According to DFT-LDA, Bi1 S1 Sc1 (P4/nmm, No. 129) has a cell volume of 135.7 Å³, a number of formula units Z of 2 and a volume per atom of 22.61 Å³.
According to HSE, Cs1 H2 K1 (R3m, No. 160) has a cell volume (hexagonal axes) of 327.3 Å³ and a number of atoms in the cell of 12.
According to DFT-LDA, Al1 As1 (C2/m, No. 12) has a cell volume (8 atoms) of 185.0 Å³.
At the GGA-PBE level, Cs1 F6 Hf1 K1 (P3m1, No. 156) shows a cell volume of 169.2 Å³ and a number of formula units Z of 1.
According to r²SCAN, InMo6Se8 Chevrel phase has a cell volume (hexagonal axes) of 977.0 Å³ and a number of atoms in the cell of 45.
At the OFR2 level, tetragonal HgO shows a cell volume (4 atoms) of 57.22 Å³.
At the MACE-MPA-0 (machine-learned potential) level, Au2 Hf1 Zn1 (P4/mmm, No. 123) shows a cell volume (Z = 1) of 71.27 Å³.
According to HSE, Cu4 Sb5 Y2 (I4/mmm, No. 139) has a cell volume of 474.6 Å³, a number of atoms in the cell of 22 and a volume per atom of 21.57 Å³.